DFT results

When a (101)-oriented LaIrSbO surface (#129) (thickness t = 7.6 Å) is calculated with DFT-PBEsol, the density of states within about 0.2 eV of the Fermi level is 0.236 states/eV per atom.